DFT results

Calculations on AuYSi (space group P63mc) with GGA-PBE yield a conventional cell volume (6 atoms) of 124.5 Å³.
Calculations on RuHfSr2O6 (space group P4/mmm) with SevenNet-0 (machine-learned potential) yield a conventional cell volume (Z = 1) of 134.3 Å³.
Calculations on Ga4BaO7 (space group C2/c) with r2SCAN+rVV10 yield a volume of the conventional unit cell of 711.8 Å³, a number of atoms in the cell of 48 and a volume per atom of 14.83 Å³.
With GGA-PBEsol, we obtain for W4NbTaTi2 (space group P2/m) a unit-cell volume (8 atoms) of 128.6 Å³.
With PET-OMat-S (machine-learned potential), we obtain for TiCrN2 (space group R-3m) a unit cell volume (hexagonal axes, 12 atoms) of 109.6 Å³.
Calculations on Al2SeSTe (space group Cc) with r²SCAN (remark: doubtful: two programs disagree under PBEsol) yield a volume of the unit cell (Z = 4) of 544.9 Å³.
With MACE-MPA-0 (machine-learned potential), we obtain for Zn3PbTeS3 (space group Pm) a unit cell volume (Z = 1) of 202.1 Å³.
Calculations on AlCs2H5 (space group P4/mmm) with SCAN yield a unit cell volume of 158.0 Å³, a number of formula units Z of 1 and a volume per atom of 19.75 Å³.